orthorhombic TaRhPd (space group Cmcm, No. 63) by DFT-r2SCAN => Ta 5d electron count per atom (filled states) 3.7, occupied Ta 5d band centre relative to EF -3.33 eV, Rh 4d electron count per atom (filled states) 8.2, occupied Rh 4d band centre relative to EF -3.33 eV, Pd 4d electron count per atom (filled states) 9.2, occupied Pd 4d band centre relative to EF -3.60 eV
tetragonal SmCuSb2 (space group P4/nmm, No. 129) by DFT-r2SCAN => Sm 5d electron count per atom (filled states) 2.3, occupied Sm 5d band centre relative to EF -2.72 eV, Cu 3d electron count per atom (filled states) 9.8, occupied Cu 3d band centre relative to EF -3.17 eV, Sb 5s electron count per atom (filled states) 1.6, occupied Sb 5s band centre relative to EF -9.62 eV
triclinic Li2C2O2N8·4H2O (space group P-1, No. 2) by r²SCAN+rVV10 => H 1s electron count per atom (filled states) 0.4, H 1s-band center vs. VBM (occupied states) -7.08 eV
BeFeGe2O6 (space group C2/c) by r²SCAN+U => Fe 3d electron count per atom (filled states) 6.2, Fe 3d-band center vs. VBM (occupied states) -3.26 eV, Ge 4s electron count per atom (filled states) 0.5, Ge 4s-band center vs. VBM (occupied states) -9.18 eV, Ge 4p electron count per atom (filled states) 1.0, Ge 4p-band center vs. VBM (occupied states) -5.96 eV
monoclinic Zr2BiTe (space group P2_1/c, No. 14) by r²SCAN+rVV10 => Zr 4d electron count per atom (filled states) 3.2, occupied Zr 4d band centre relative to EF -2.00 eV, Bi 6s electron count per atom (filled states) 1.6, occupied Bi 6s band centre relative to EF -11.13 eV, Bi 6p electron count per atom (filled states) 3.6, occupied Bi 6p band centre relative to EF -2.71 eV
trigonal Ta3VGe2C2 (space group P3m1, No. 156) by DFT-r2SCAN => Ge 4p electron count per atom (filled states) 2.9, occupied Ge 4p band centre relative to EF -3.63 eV, C 2p electron count per atom (filled states) 3.3, occupied C 2p band centre relative to EF -5.07 eV
Au2AgIn (space group I-4m2) by DFT-r2SCAN => In 5p electron count per atom (filled states) 2.4, occupied In 5p band centre relative to EF -3.99 eV
Sc4RhPt2Ag (space group R-3m) by DFT-r2SCAN => Ag 4d electron count per atom (filled states) 9.7, occupied Ag 4d band centre relative to EF -5.68 eV